Crystal, Functional, Work of separation [J/m²], Shortest distance across [Å], Contact potential [eV]
Fm-3m Co(111)/I4/mmm WSi₂(101) interface, r2SCAN+rVV10, 4.13, 2.20, 0.14
Pm-3m HoHg(110)/Imm2 Cu₂SnTe₃(010) interface, r2SCAN+rVV10, 1.45, 2.80, -0.741